Computed values

Compound & Space group & Method & Result \\
\hline
TlBiCl6 & C2/m, monoclinic & optB88-vdW & net moment 0.00 μB per formula unit \\
Mn2As2O7 & C2/m & r2SCAN+U & total spin moment per formula unit 0.00 μB \\
GdYPt & Pnma, orthorhombic & r²SCAN & total spin moment 0.00 μB/formula unit \\
FeTaO4 & P-1 & r2SCAN+U+rVV10 & magnetic moment per formula unit 0.00 μB \\